DFT results

Q: What does r2SCAN+rVV10 give for a HfPdSn(100)/PtGeSe(010) stack?
A: The work of separation is 2.17 J m⁻², the shortest interatomic distance across the interface is 2.65 angstrom and the interface dipole Δ is -1.33 eV.

Q: What does r²SCAN give for a P substitutional on Te in Na₃TeH (space group P6₃/mmc) (1/6 substitution)?
A: The cell length a is 6.610 angstrom, the lattice parameter c is 5.458 angstrom, the average distance from the impurity site to the 12 nearest atoms is 3.282 angstrom and the relative change in volume per atom is -2.059 %.

Task: estimate the r2SCAN+rVV10 result for TaNb₂Mn (space group Immm) (lattice fixed to that of HfNb₂Mn).
Answer: calculated energy gap 0.00 eV

Task: estimate the r²SCAN result for RbTlAgF₆ (space group C2).
Answer: magnitude of ms(Ag) with SOC 0.58 μB and net spin moment with SOC 0.99 μB per formula unit

Q: What does r2SCAN+U give for ZnScMo₃O₈ (space group Cc)?
A: The abs(CQ) for Sc is 6.69 MHz and the position of the highest-frequency peak in the scandium NQR spectrum is 1.30 MHz.

Task: estimate the HSE06+SOC result for electrons in LaBi₅O₉ (space group Cm).
Answer: absolute Seebeck coefficient S(T = 600 K) at doping level N = 1e+18 cm⁻³ -632 uV/K, absolute Seebeck coefficient S(T = 600 K) at doping level N = 1e+19 cm⁻³ -433 uV/K, absolute Seebeck coefficient S(T = 600 K) at doping level N = 1e+20 cm⁻³ -238 uV/K and absolute Seebeck coefficient S(T = 600 K) at doping level N = 1e+21 cm⁻³ -74 uV/K

Q: What does r²SCAN give for PuGa2 (space group P6/mmm)?
A: The first-neighbor distance r(Ga–Ga) is 2.43 angstrom and the shortest Pu–Ga distance is 3.24 angstrom.

Q: What does r2SCAN+U and HSE06 give for CaMnSnO4 (space group Imma)?
A: The frequency ω of the strongest infrared-active mode is 355 cm^-1, the integrated intensity of the strongest infrared absorption band is 1391 km/mol, the total IR intensity is 4290 km/mol and the highest polar longitudinal optical phonon frequency is 676 cm^-1.

Task: estimate the r²SCAN result for Ca4ScIn5 (space group P4/mmm).
Answer: plasma energy 4.69 eV, r.m.s. Fermi speed 7.18 ×10⁵ m/s, ρ0λ product 17.1 ×10⁻¹⁶ Ω m², smallest intraband plasma frequency 3.96 eV, ωp,max 5.02 eV and ρ0λ along the best axis 15.4 ×10⁻¹⁶ Ω m²

Q: What does r2SCAN+U give for Mg₂FeSbO₆ (space group R3)?
A: The band gap pressure coefficient is 6.3 meV/GPa, the calculated volumetric deformation potential of the energy gap is -1.12 eV, the calculated dE_g^dir/d ln V is -1.69 eV, the d ln M/d ln V is 0.01 and the incompressibility K is 179 GPa.

Task: estimate the r²SCAN result for Y₆Al₂O (space group Fm3̄m).
Answer: highest magnetic moment on any atom 0.07 μB, magnetic polarization J 0.00 T and magnitude of the spin polarization at the Fermi level 0.00 %

Q: What does GGA-PBEsol give for Ca₃MgMo₄O₁₆ (space group C2)?
A: The mixing enthalpy with respect to P2/c MgMoO₄ and P2/c CaMoO₄ is 23.87 meV atom⁻¹.

Task: estimate the r²SCAN result for Sc5Pt2Te2 (space group Cmce).
Answer: electronic density of states N(EF) with SO coupling 0.71 per eV per atom

Q: What does DD-RSH-CAM give for an O vacancy defect in SrAs₂O₆ (space group P3̄1m)?
A: The (−1/−2) thermodynamic transition level above the valence band edge is 6.21 eV and the (−1/−2) thermodynamic transition level below the conduction band edge is 1.39 eV.

Task: estimate the r²SCAN result for Sr3Al2N4 (space group Pnna).
Answer: energy separation between the two highest valence bands 0.00 eV

Q: What does GGA-PBEsol give for ordered Mg₀.₅Zn₀.₅S (space group P3m1) (8 GPa)?
A: The softest optical mode frequency at q = 0 (negative if unstable) is 55.24 cm^-1, the average κL at 300 K is 9.366 W/m·K, the lattice contribution to the thermal conductivity normal to the c axis at 300 K is 10.27 W/m·K, the c-axis lattice thermal conductivity at 300 K is 7.563 W/m·K and the mean phonon thermal conductivity κph at 300 K, excluding phonon-isotope scattering is 9.698 W/m·K.

Q: What does r2SCAN+U shifted to the HSE06 gap give for delafossite CuCoO2 (space group R-3m)?
A: The calculated absorption edge offset above Eg is 0.78 eV, the direct absorption onset at α = 10 μm⁻¹ is 3.22 eV, the direct optical absorption coefficient α at λ = 589 nm is 0.00 per μm and the theoretical maximum power conversion efficiency of a 0.5 μm thick solar cell from direct absorption is 2.0 %.

Task: estimate the r²SCAN result for TbCu(SO₄)(OH)₃ (space group Pnma) (remark: 4f levels left out; 4f moments left out).
Answer: band gap pressure coefficient 8.3 meV/GPa, calculated volumetric deformation potential of the energy gap -0.71 eV, calculated dE_g^dir/d ln V -2.07 eV, d ln M/d ln V -0.01 and incompressibility K 85.0 GPa

Task: estimate the r2SCAN+rVV10 result for C₁₂H₂₈O₄P₂S₄ (space group P1̄).
Answer: me* (18° from [100]) 43 m_e

Task: estimate the GGA-PBEsol result for V2AgO6 (space group P-1).
Answer: largest local spin magnetic moment μ_spin 0.421 μB

Task: estimate the r²SCAN result for the (102) surface of Cu2GaAlSe4 (space group I-42m) (ending in Cu2GaAlSe4 over Cu2GaAlSe4).
Answer: isotropic part of the surface stress tensor (positive for tension) 0.6 N/m

Task: estimate the r²SCAN result for Ca₂Pd₄ZnSi₃ (space group P4̄m2).
Answer: abs(CQ) for Zn 8.27 MHz and position of the highest-frequency peak in the zinc NQR spectrum 2.48 MHz

Q: What does r²SCAN give for La₅RhIn₂ (space group Pbam)?
A: The product of resistivity and electron mean free path along the least favourable axis is 32.2 ×10⁻¹⁶ Ω m².

Q: What does r²SCAN give for ordered Cs₀.₅K₀.₅CdF₃ (space group P4/mmm)?
A: The energy above the ground-state hull is 12 meV atom⁻¹, the crystal binding energy relative to isolated atoms is 3.60 eV per atom and the density is 4.89 g/cm³.

Task: estimate the r²SCAN result for C15 TmPt₂.
Answer: CIE L* 81, colour parameter a* -6, colour coordinate b* -7 and chroma in the CIE L*a*b* colour space 9

Q: What does r2SCAN+rVV10 give for the 119Sn Mössbauer spectrum of SrIn₂SnCl₆ (space group R3)?
A: The Sn isomer shift δ (vs. CaSnO₃ or SnO₂) is 4.11 mm/s, the Sn quadrupole splitting is 0.34 mm/s, the electric field gradient Vzz at Sn is -4.05 ×10²¹ V/m² and the Sn quadrupolar asymmetry parameter ηQ is 0.00.

Task: estimate the r2SCAN+rVV10 with HSE06 band edges result for a Ba vacancy defect in BaMgTe₂ (space group Pnma) (remark: further charges may be stable).
Answer: ZPL energy for electron capture by the -1 charge state 1.23 eV

Q: What does HSE06+SOC give for holes in TiGeO4 (space group I-4m2)?
A: The absolute Seebeck coefficient S(T = 300 K) at doping level N = 1e+18 cm⁻³ is 635 uV/K, the absolute Seebeck coefficient S(T = 300 K) at doping level N = 1e+19 cm⁻³ is 438 uV/K, the absolute Seebeck coefficient S(T = 300 K) at doping level N = 1e+20 cm⁻³ is 248 uV/K and the absolute Seebeck coefficient S(T = 300 K) at doping level N = 1e+21 cm⁻³ is 105 uV/K.

Q: What does r2SCAN+rVV10 give for CsTlThTe₃ (space group P2₁/m)?
A: The formation energy from the elements is -1.17 eV per atom.

Q: What does r²SCAN give for the (001) surface plane of DyCo₂B₂ (space group I4/mmm) (spin-unpolarized)?
A: The specific surface energy is 2.05 J m⁻².

Task: estimate the r2SCAN+rVV10 result for Y₃BiMgSe₃ (space group Pm3̄m).
Answer: principal plasma energy ratio ħω_p,mid/ħω_p,max 1, solar absorptance αs (flat surface) 58 %, T_vis (daylight, 200 nm thick film) 9 %, Q_LSP (−ε′/ε″) at 555 nm 0.00, spectral reflectance at 555 nm 10 % and reflectivity difference ΔR between polarisations at λ = 555 nm 0 points

Q: What does r²SCAN give for LaScPd₂Sn₂ (space group P3̄m1)?
A: The shear modulus is 41.7 GPa, the elastic modulus is 109 GPa, the Poisson's ratio is 0.30, the density is 7.75 g/cm³, the incompressibility K is 88.9 GPa and the universal elastic anisotropy (AU) is 0.61.